First-principles data

r2SCAN+rVV10 and r2SCAN run on BaAg2HfSe4 (I222) finished: maximum e31,f of a clamped film = 0.39 C/m², (e31,f²/ε)_max = 1.2 GPa
DFT (r2SCAN) run on Ag2HgSiSeS3 (Cm) finished: maximum e31,f of a clamped film = 0.66 C/m², (e31,f²/ε)_max = 3.6 GPa
r2SCAN+rVV10 and r2SCAN run on HgSnS (P3m1) finished: maximum e31,f of a clamped film = 0.66 C/m², (e31,f²/ε)_max = 3.6 GPa